Computed values

According to r²SCAN+rVV10 with HSE06 band edges, BiOI on SnSe2 has a conduction band discontinuity ΔE_c (positive if higher in BiOI) of 0.253 eV.
According to r²SCAN, PbSi₇C₈ (F4̄3m) has a softest optical mode frequency at q = 0 (negative if unstable) of 137.3 cm⁻¹, a mean phonon thermal conductivity κ_ph at a temperature of 300 K of 117.7 W/m·K and a directionally averaged lattice thermal conductivity at 300 K without isotope scattering of 126.6 W/m·K.
According to r²SCAN, YPtCu (P6̄m2) has an yttrium electric field gradient (V_zz) of -3.37 ×10²¹ V/m², an yttrium electric field gradient (EFG) asymmetry parameter of 0.00, a copper electric field gradient (V_zz) of 7.00 ×10²¹ V/m², a copper electric field gradient (EFG) asymmetry parameter of 0.00, a Cu NQCC (absolute value) of 37.2 MHz and a highest nuclear quadrupole resonance frequency of copper of 18.6 MHz.
According to HSE06, p-type carriers in Ca₄Ti₃O₁₀ (Pbca) (remark: The holes are so heavy that they may hop rather than move in bands, which the calculation assumes) has a Seebeck coefficient at 900 K and a carrier concentration of 1e+18 cm⁻³ of 871 μV K⁻¹, a Seebeck coefficient at 900 K and a carrier concentration of 1e+19 cm⁻³ of 672 μV K⁻¹, a Seebeck coefficient at 900 K and a carrier concentration of 1e+20 cm⁻³ of 474 μV K⁻¹ and a Seebeck coefficient at 900 K and a carrier concentration of 1e+21 cm⁻³ of 275 μV K⁻¹.
According to HSE06, MgMn₂(BO₃)₂ (R3) has a largest magnitude of the magnetisation integrated over one Mn-centred atomic sphere of 4.29 μ_B.
At the r²SCAN level, β-calcium metaphosphate shows a stiffness matrix element C46 of -0.9 GPa.
According to r²SCAN, Li₉Al₄Sn₅ (P3̄m1) has a ⟨ε_2^inter⟩ (800–2500 nm) of 33.
According to r²SCAN, ScZr3Sn2C2 (P3m1) has a tin 5p band centre (filled states only, Fermi level at zero) of -2.80 eV, a 2p-projected electron count per C site in the occupied bands of 3.3 and a carbon 2p band centre (filled states only, Fermi level at zero) of -3.09 eV.